DFT results

Task: estimate the DFT-PBEsol result for Mg3PN3 in P63/mmc.
Answer: volume of the unit cell 182.6 Å³ and number of atoms in the cell 14

Q: What does DFT-r2SCAN give for TiO2 in P42/nmc?
A: The volume of the unit cell (Z = 2) is 58.96 Å³ and the volume per atom is 9.827 Å³.

Task: estimate the DFT-PBE result for LiBiO3 in R-3c.
Answer: volume of the unit cell (hexagonal axes, Z = 6) 375.8 Å³

Q: What does DFT-r2SCAN give for AlAgZr in No. 189?
A: The volume of the unit cell (9 atoms) is 168.3 Å³.